First-principles data

r2SCAN meta-GGA run on La2Mg4CoPt (Amm2, no. 38) finished: C44 = 27.6 GPa, C55 = 30.4 GPa, C66 = 51.1 GPa